a-Al0.55Si0.45Ox by r²SCAN+rVV10 (remark: a learned potential made the glass; this method failed its lab check; its conductivities tend to be low) => Allen-Feldman thermal conductivity at room temperature 1.06 W/(m·K), thermal diffusivity coefficient at room temperature 0.526 mm²/s
amorphous aluminum silicon oxynitride (Al0.89Si0.11O0.622N0.622) by r²SCAN+rVV10 (remark: a learned potential made the glass; this method failed its lab check; its conductivities tend to be low) => Allen-Feldman thermal conductivity at room temperature 1.51 W/(m·K), thermal diffusivity coefficient at room temperature 0.642 mm²/s
a-SiH (atomic ratio Si:H = 88:12, 2.258 g/cc) by r²SCAN+rVV10 (remark: a learned potential made the glass; this method failed its lab check; its conductivities tend to be low) => Allen-Feldman thermal conductivity at room temperature 0.684 W/(m·K), thermal diffusivity coefficient at room temperature 0.400 mm²/s
amorphous B43N29C28 at 3.231 g/cm³ by r²SCAN+rVV10 (remark: a learned potential made the glass; the glass is under strong stress; this method failed its lab check; its conductivities tend to be low) => Allen-Feldman thermal conductivity at room temperature 2.36 W/(m·K), thermal diffusivity coefficient at room temperature 0.976 mm²/s
amorphous hafnium lanthanum silicon oxynitride (Hf0.5La0.39Si0.11O1.182N0.415) by r²SCAN+rVV10 (remark: a learned potential made the glass; this method failed its lab check; its conductivities tend to be low) => Allen-Feldman thermal conductivity at room temperature 0.699 W/(m·K), thermal diffusivity coefficient at room temperature 0.316 mm²/s
a-Ti0.5Ta0.26Zr0.24Ox by r²SCAN+rVV10 (remark: a learned potential made the glass; this method failed its lab check; its conductivities tend to be low) => Allen-Feldman thermal conductivity at room temperature 0.945 W/(m·K), thermal diffusivity coefficient at room temperature 0.377 mm²/s